- CdIn4P4Se [R3m], Sn replacing In, site 3a at 0 0 0.8, in the growth that favours it most: r2SCAN+rVV10 with HSE06 band edges formation energy at the VBM for charge state +1 -0.79 eV, formation energy at the VBM for charge state 0 0.45 eV
- Rb2MgIBr3 [Immm]: DFT-HSE06 theoretical band-gap energy 4.5 eV
- Y2SeBr2 [R-3m]: DFT-HSE06 theoretical band-gap energy 0.0 eV
- Na2MoF5 [C2/c]: r2SCAN+U energy above the hull (EAH) 11 meV per atom, ρ_calc 3.44 g/cm³
- RuRhSn4 [I422]: DFT-HSE06 (remark: doubtful) N(E) within ~0.4 eV of E_F 0.341 states/eV per atom, ΔE_mix vs. I4/mcm RuSn2 and I4/mcm RhSn2 -11.99 meV per atom
- Lu2O2Se [P-3m1]: DFT-PBEsol ΔH_f -3.1 eV atom⁻¹
- Lu2In2S [R-3m]: vdW-DF2 atomic volume 27 A^3/atom
- Y2NiGe6 [Amm2]: DFT-r2SCAN ΔH_f -0.5 eV atom⁻¹
- monoclinic FeC2O4·2H2O: r2SCAN+U+rVV10 G 15.9 GPa, elastic modulus (E) 41.3 GPa, transverse contraction ratio 0.30, ρ_calc 2.52 g/cm³, B 20.2 GPa, universal elastic anisotropy index 6.9
- ordered SrSe0.25S0.75 [C2/m], interstitial Se, in the growth that favours it most: r2SCAN+rVV10 with HSE06 band edges formation energy at the VBM for charge state +2 1.22 eV, formation energy at the VBM for charge state -1 5.54 eV
- SrPd [Cmcm]: DFT-r2SCAN pressure dependence ∂ν_i/∂P of the highest-frequency vibration 4.1 cm-1/GPa, Grüneisen parameter of the highest-frequency mode 1.20, min. Grüneisen γ (modes ≥ 50 cm-1) 0.4, elastic bulk modulus 42 GPa
- In2O3 [Pnma]: r2SCAN with spin–orbit coupling (remark: The undoped crystal's own electrons and holes change the coefficient by 10 μV/K or more up to 10¹⁸ per cm³ at 600 K and up to 10¹⁹ at 900 K, and the second set's often at heavier doping and lower temperature too. Those values, of which some even have their sign reversed, hang on the gap, and on giving electrons and holes the same relaxation time. r2SCAN usually makes a gap too narrow. HSE06 gives these bands a gap of 1.68 eV) undoped Seebeck coefficient at 600 K in the density-of-states scattering model -659 uV/K, undoped Seebeck coefficient at 900 K in the density-of-states scattering model -396 uV/K